First-principles data

According to r2SCAN meta-GGA, Rh3MgSc2 (space group No. 123) has an energy below which phonons contribute half of the electrical resistivity at 77 K of 15 meV.
According to r2SCAN meta-GGA, Ru3NiY2 (space group No. 166) has an energy below which phonons contribute half of the electrical resistivity at 77 K of 14 meV.
According to r2SCAN meta-GGA, Ru (space group P63/mmc) has an energy below which phonons contribute half of the electrical resistivity at 77 K of 17 meV.
According to r2SCAN meta-GGA, Sn3NiSr (space group No. 107) has an energy below which phonons contribute half of the electrical resistivity at 77 K of 10 meV.
At the PBEsol+SOC level, ScHfB4 (space group P6/mmm) shows an energy below which phonons contribute half of the electrical resistivity at 77 K of 21 meV.
According to r2SCAN meta-GGA, MgB (space group R-3m) has an energy below which phonons contribute half of the electrical resistivity at 77 K of 26 meV.
According to r2SCAN meta-GGA, Pd4Sr3Ge4 (space group No. 71) has an energy below which phonons contribute half of the electrical resistivity at 77 K of 7.8 meV.
According to PBEsol+SOC, NbO-type WN has an energy below which phonons contribute half of the electrical resistivity at 77 K of 17 meV.
At the r2SCAN meta-GGA level, Ga3Pt2RuSc3 (space group No. 189) shows an energy below which phonons contribute half of the electrical resistivity at 77 K of 12 meV.
According to r2SCAN meta-GGA, GaLi (space group No. 227) (remark: Its bands change steeply within kT of the Fermi level, as in a semimetal, so the values depend strongly on where the functional puts the bands' edges) has an energy below which phonons contribute half of the electrical resistivity at 77 K of 9.9 meV.
At the PBEsol+SOC level, GaHf2C (space group No. 194) shows an energy below which phonons contribute half of the electrical resistivity at 77 K of 11 meV.
According to PBEsol+SOC, InNiTh (space group No. 189) has an energy below which phonons contribute half of the electrical resistivity at 77 K of 9.0 meV.